Computed values

ordered Sn<sub>0.125</sub>Si<sub>0.875</sub>C (space group #216) by MACE-MPA-0 (machine-learned potential) -> unit cell volume (64 atoms) 714.6 Å³
intermetallic Be<sub>5</sub>Hf (space group #191) by DFT (PBE) -> volume of the conventional unit cell (6 atoms) 60.96 Å³
Ca<sub>4</sub>PS<sub>2</sub>Cl (space group #139) by PET-OMAD-S (machine-learned potential) -> volume of the conventional unit cell (16 atoms) 368.1 Å³
platinum silicide Pt<sub>4</sub>Si (space group #129) by SevenNet-0 (machine-learned potential) -> unit-cell volume (10 atoms) 157.4 Å³
CdIn<sub>2</sub>Se<sub>3</sub>S (space group #1) by MACE-MPA-0+D3(BJ) (machine-learned potential) -> conventional cell volume 195.5 Å³, number of formula units Z 1
intermetallic TiMo<sub>2</sub> (space group #139) by PET-OMAD-S (machine-learned potential) -> cell volume (6 atoms) 92.02 Å³
yttrium iron cobalt germanide Y<sub>5</sub>Fe<sub>2</sub>Co<sub>3</sub>Ge (space group #63) by DFT (PBE) -> unit-cell volume (44 atoms) 859.8 Å³, volume per atom 19.54 Å³
BPO<sub>3</sub>F<sub>2</sub> (space group #9) by r2SCAN meta-GGA -> volume of the conventional unit cell 318.6 Å³, number of atoms in the cell 28, volume per atom 11.38 Å³
wurtzite MgSe (space group #186) by PW91 -> conventional cell volume 109.6 Å³, number of formula units Z 2
titanium gallium germanide Ti<sub>2</sub>GaGe<sub>3</sub> (space group #38) by PET-OMAD-S (machine-learned potential) -> conventional cell volume 186.4 Å³, number of atoms in the cell 12
tantalum oxide Ta<sub>2</sub>O<sub>5</sub> (space group #12) by HSE06 hybrid DFT -> cell volume 253.3 Å³, number of formula units Z 2
rubidium copper zinc fluoride Rb<sub>3</sub>Cu<sub>2</sub>ZnF<sub>9</sub> (space group #5) by r2SCAN+U -> unit cell volume 418.2 Å³, number of formula units Z 2, volume per atom 13.94 Å³
lithium niobium nitride LiNbN<sub>2</sub> (space group #62) by r2SCAN meta-GGA -> volume of the conventional unit cell (Z = 4) 188.8 Å³
Bi<sub>2</sub>Te<sub>2</sub>Se (space group #160) by PBE+D3(BJ) -> unit-cell volume (hexagonal axes) 474.7 Å³, number of formula units Z 3, volume per atom 31.65 Å³
uranium vanadium nitride UVN<sub>3</sub> (space group #62) by r2SCAN meta-GGA -> cell volume V (Z = 4) 220.0 Å³
lanthanum tin arsenide La<sub>2</sub>SnAs<sub>4</sub> (space group #115) by r2SCAN+rVV10 -> unit cell volume 182.3 Å³, number of formula units Z 1
NaLiSrSiO<sub>4</sub> (space group #82) by r2SCAN+D4 -> unit cell volume 189.2 Å³, number of atoms in the cell 16
BeScAlTiO<sub>6</sub> (space group #14) by r2SCAN meta-GGA -> conventional cell volume 387.2 Å³, number of formula units Z 4
In2Au2O3S3 (space group C2) by DFT (PBEsol) -> unit-cell volume 352.5 Å³, number of atoms in the cell 20
YZrIn4 (space group F-43m) by DFT (PBEsol) -> unit cell volume 549.8 Å³, number of atoms in the cell 24, volume per atom 22.91 Å³
molybdenum nickel silicide MoNiSi<sub>2</sub> (space group #129) by r2SCAN+SOC -> unit cell volume 103.4 Å³, number of atoms in the cell 8
intermetallic CaMg<sub>5</sub>Zn<sub>2</sub> (space group #71) by DFT (PBEsol) -> unit cell volume 350.0 Å³, number of formula units Z 2, volume per atom 21.88 Å³
NaO<sub>3</sub>I (space group #198) by DFT (PBEsol) -> cell volume 311.6 Å³, number of atoms in the cell 20
CdZn<sub>3</sub>SeS<sub>2</sub>Te (space group #44) by PET-OMat-S (machine-learned potential) -> unit cell volume 792.1 Å³, number of atoms in the cell 32
millerite (NiS) (space group #160) by r2SCAN meta-GGA -> conventional cell volume (hexagonal axes, 18 atoms) 249.7 Å³, volume per atom 13.87 Å³
PbTaNbV<sub>2</sub>O<sub>11</sub> (space group #160) by OFR2 -> volume of the conventional unit cell (hexagonal axes, Z = 3) 722.6 Å³
HfNS (space group #164) by r2SCAN+rVV10 -> unit-cell volume (6 atoms) 92.28 Å³, volume per atom 15.38 Å³
Si<sub>3</sub>Ge<sub>5</sub> (space group #160) by HSE06 hybrid DFT -> unit cell volume (hexagonal axes) 521.4 Å³, number of formula units Z 3, volume per atom 21.73 Å³
tantalum selenide Ta<sub>3</sub>Se<sub>4</sub> (space group #12) by DFT (PBE) -> unit cell volume 279.1 Å³, number of atoms in the cell 14
niobium ruthenium nitride Nb<sub>2</sub>RuN (space group #187) by r2SCAN meta-GGA -> unit cell volume (Z = 1) 54.15 Å³
SrCa2Ga2As4 (space group C2/m) by DFT (PBEsol) -> cell volume 460.5 Å³, number of formula units Z 2
intermetallic Sc<sub>4</sub>IrNi<sub>2</sub> (space group #166) by r2SCAN meta-GGA -> cell volume (hexagonal axes, Z = 3) 374.2 Å³, volume per atom 17.82 Å³